Calculated properties

Compound	Symmetry	Functional	Result
Zr3Ti2	C2/c	r2SCAN	C44 32.6 GPa; C55 36.2 GPa; C66 42.1 GPa; C15 1.5 GPa; C25 -2.8 GPa; C35 -0.7 GPa
Ba2PdSb2	C2/m	r²SCAN+rVV10	C46 1.7 GPa
Zr2RhZn	P4/mmm	r2SCAN	C11 185 GPa; C12 135 GPa; C13 113 GPa; C33 173 GPa; C44 34.8 GPa; C66 54.0 GPa
NiPdF6	R-3	r²SCAN+U	C15 1.8 GPa
CuSnSb	F-43m	r2SCAN	C11 119 GPa; C12 45.9 GPa; C44 6.9 GPa
LiTlO2	I4_1/amd	r2SCAN	C11 136 GPa; C12 83.2 GPa; C13 68.5 GPa; C33 91.8 GPa; C44 54.8 GPa; C66 56.6 GPa
Ba3Au4In7	C2/m	r2SCAN	C11 81.7 GPa; C12 35.4 GPa; C13 33.1 GPa; C22 80.5 GPa; C23 45.7 GPa; C33 74.1 GPa
CuSiF6·4H2O	P21/c	r²SCAN+rVV10	C11 24.8 GPa; C12 17.0 GPa; C13 20.1 GPa; C22 62.4 GPa; C23 22.8 GPa; C33 58.4 GPa